{"formula": "Ca2PaPuO8", "sg": "Cmmm", "xc": "HSE06", "calculated smallest direct band-gap energy E_g,dir [eV]": 2.48}
{"formula": "Fe2Si", "sg": "P-62m", "case": "(10-10) surface, ending in Fe over Si, Fe and Fe2Si", "xc": "r2SCAN", "mean tensile surface stress (τ_11 + τ_22)/2 [N/m]": 2.9}
{"formula": "Ag2MnF6", "sg": "P42/mnm", "xc": "r2SCAN+U", "distance between the nearest manganese and fluorine atoms [angstrom]": 1.82, "distance between the nearest silver and fluorine atoms [angstrom]": 2.35}
{"formula": "TaRuSi", "sg": "P21/m", "case": "(0 1 0) surface plane, 7.4 Å film", "xc": "HISS+SOC", "remark": "doubtful: it includes the strain energy of another functional's geometry", "surface formation energy [J m⁻²]": 3.1}